First-principles data

We ran r²SCAN on tetragonal Fe2B and found that its intensity reflection coefficient at 450 nm is 52 %, its intensity reflection coefficient at 550 nm is 54 %, its intensity reflection coefficient at 633 nm is 54 % and its intensity reflection coefficient at 650 nm is 54 %.
When Al1 B2 W2 (P4/mbm) is calculated with r2SCAN+rVV10, with independent particles, the optical constant k of the film at 193 nm is 1.96, the film refractive index at 193 nm is 2.47 and the thickness for OD 3 at 193 nm is 53 nm.
We ran HSE on Ca1 Hf1 O6 Pb1 Zr1 (Cm) and found that its calculated band-gap energy is 4.45 eV.
When F6 Li1 Pt1 Tl1 (P-31c) is calculated with r²SCAN, the electron effective mass is 6.00 mₑ.
When Ce1 Sn3 (Pm-3m) is calculated with r²SCAN, the average partial charge on cerium by Bader partitioning is 1.31 e and the average partial charge on tin by Bader partitioning is -0.44 e.
We ran r2SCAN+U on Cs1 Cu1 F6 Ga1 (Imma) and found that its average partial charge on cesium by Bader partitioning is 0.95 e, its average partial charge on copper by Bader partitioning is 1.48 e, its average partial charge on gallium by Bader partitioning is 2.21 e and its average partial charge on fluorine by Bader partitioning is -0.77 e.
We ran rVV10 on Pt1 Se2 Ta1 Te2 (P-3m1) (remark: without LO-TO splitting) and found that its top zone-centre optical mode is 215 cm-1.
We ran PET-OMat-S (machine-learned potential) on Ga2 S1 Se2 (I41md) (remark: without LO-TO splitting) and found that its top zone-centre optical mode is 358 cm-1.
We ran r2SCAN+rVV10 shifted to the HSE06 gap on ordered Cs0.5K1.5CuP (Pm) and found that its calculated absorption threshold measured from the band-gap energy is 0.32 eV, its direct absorption edge (α = 10 μm⁻¹) is 2.35 eV, its direct optical absorption coefficient α at λ = 589 nm is 3.1 per μm and its ideal solar cell efficiency η (thickness L = 0.5 μm, direct absorption) is 21.6 %.
We ran HSE on zirconium substituting for scandium (ZrSc) in P3 Sc1 Sr3 (P21/c) and found that its trap level E_t − E_v (+/0) is 1.72 eV and its trap depth E_c − E_t (+/0) is 0.63 eV.
When a rhombohedral NaInSe2(10-14)/cubic copper tantalum selenide (100) junction is calculated with r2SCAN+rVV10, the closest atomic contact across the interface is 2.50 Å.
When Cu1 La2 Pt1 Sn4(113) surface (Amm2) (a half layer of Cu termination above Pt and, on the other side, a half layer of Cu termination above Sn) is calculated with r²SCAN, the γ_avg is 0.81 J m-2 and the mean direction-averaged surface stress (tensile positive) is 0.9 N/m.
We ran r2SCAN+rVV10 on CoCrSe4 (P2/m) and found that its density of states at the Fermi level is 0.56 per eV per atom.
When MnPtSb6 (C2/m) is calculated with r2SCAN+rVV10, the formation energy is -0.20 eV per atom.
When Ag1 Bi16 Lu15 O48 (P1) is calculated with HSEsol, the net magnetization is 0.00 μB per atom.
We ran SevenNet-l3i5 (machine-learned potential) on Lu1 Na1 O6 Sb2 (R3) and found that its frequency of the lowest Γ-point optical mode (negative values denote imaginary frequencies) is 105.2 cm-1.
When gamma-MoC (biaxial ε_∥ = +2%, (0001) plane) is calculated with PET-OMAD-S (machine-learned potential), the frequency of the lowest Γ-point optical mode (negative values denote imaginary frequencies) is 556.9 cm-1.
When cubic barium fluoride (111) on top of rhombohedral RbPrSe2(0001) is calculated with r2SCAN+rVV10 with HSE06 band edges (remark: 4f levels left out), the valence band offset of the film with respect to the substrate is -5.57 eV and the conduction band offset of the film with respect to the substrate is 0.755 eV.
When Be12 Mn1 (I4/mmm) is calculated with r²SCAN, the interstitial electron count per f.u. is 13.63.
When Cl8 Cs1 Np1 Zn2 (R-3) is calculated with r2SCAN+rVV10 shifted to the HSE06 gap, the direct absorption edge (α = 1 μm⁻¹) is 4.92 eV, the calculated absorption threshold measured from the band-gap energy is 1.05 eV, the direct absorption edge (α = 10 μm⁻¹) is 5.10 eV, the direct optical absorption coefficient α at λ = 589 nm is 0.00 per μm and the ideal solar cell efficiency η (thickness L = 0.5 μm, direct absorption) is 0.0 %.
We ran an optimally tuned hybrid (PBE-based, with a spin-orbit correction) on Be1 Hg1 Te2 (I-42d) and found that its calculated smallest vertical gap minus fundamental gap at the optimally tuned hybrid level is 0.00 eV.
We ran r²SCAN on Se4 Ti1 V2 (C2/m) and found that its elastic shear modulus is 44.4 GPa, its Young's modulus of elasticity is 111 GPa, its ν is 0.24, its theoretical density is 5.57 g/cm³, its B is 71.1 GPa and its universal anisotropy index (5G_V/G_R + K_V/K_R − 6) is 0.62.
When TaCu2 (Fd-3m) (+0.8% biaxial strain in the (110) plane) is calculated with GGA-PBEsol, the average volume per atom is 13.4 Å^3/atom.
When Hg1 Ru1 Th1 (Cmcm) is calculated with r²SCAN, the width of the hyperbolic region is 0.00 eV and the mean imaginary part of the interband dielectric function from 800 to 2500 nm is 53.
When interstitial F in amorphous SiO2 (mean over sites, Fermi level at the valence band's top, against F2 molecules) is calculated with r²SCAN (remark: the same calculation in HSE06 failed its lab check; a learned potential made the glass), the defect formation energy E_f in the 0 charge state is -0.48 eV and the defect formation energy E_f in the -1 charge state is 1.29 eV.
When conduction-band electrons in C12H24CaCl2N6O7 (C2) is calculated with r2SCAN+SOC (remark: The electrons are so heavy that they may hop rather than move in bands, which the calculation assumes), the thermoelectric power (TEP) at 900 K with doping of 1e+18 per cubic centimetre is -794 uV/K, the thermoelectric power (TEP) at 900 K with doping of 1e+19 per cubic centimetre is -596 uV/K, the thermoelectric power (TEP) at 900 K with doping of 1e+20 per cubic centimetre is -397 uV/K and the thermoelectric power (TEP) at 900 K with doping of 1e+21 per cubic centimetre is -194 uV/K.
When Pd6BC (P312) is calculated with TM, the DOS within ~0.4 eV of E_F is 0.415 states/eV per atom and the ΔE_mix vs. P6322 Pd3B and P6322 Pd3C is -0.073 meV/atom.
We ran r²SCAN on Nb2V3Fe (P63/mmc) and found that its electric field gradient V_zz at Nb is -1.21 ×10²¹ V/m², its EFG asymmetry parameter η at the Nb site is 0.00, its magnitude of C_Q(Nb) is 9.37 MHz, its highest-frequency Nb NQR line is 1.56 MHz, its electric field gradient V_zz at V is -1.38 ×10²¹ V/m² and its EFG asymmetry parameter η at the V site is 0.28.
When Cs1 Mo2 O8 Y1 (P2/c) is calculated with r²SCAN, the density of states effective mass for electrons is 3.7 mₑ, the effective conduction band density of states (300 K) is 1.8e+20 cm^-3, the spacing of the two lowest CBs is 0.07 eV, the hole eff. mass is 3.9 mₑ, the density-of-states mass m_d* for holes is 5.0 mₑ and the effective density of states in the valence band at 300 K is 2.8e+20 cm^-3.
We ran r2SCAN+rVV10 on As1 La6 Sb2 Se3 (C2/m) and found that its intensity reflection coefficient at 450 nm is 29 %, its intensity reflection coefficient at 550 nm is 29 %, its intensity reflection coefficient at 633 nm is 25 % and its intensity reflection coefficient at 650 nm is 24 %.
We ran r²SCAN on ordered W0.5Mo0.5Be2 (P-3m1) and found that its absorption cross section per unit volume of a small sphere in water from 400 to 700 nm is 11 μm²/μm³ and its absorption cross section per unit volume of a small sphere in water from 700 to 1350 nm is 3.6 μm²/μm³.
We ran r²SCAN on Au5 In3 (Cmcm) and found that its intensity reflection coefficient at 450 nm is 78 %, its intensity reflection coefficient at 550 nm is 80 %, its intensity reflection coefficient at 633 nm is 80 % and its intensity reflection coefficient at 650 nm is 81 %.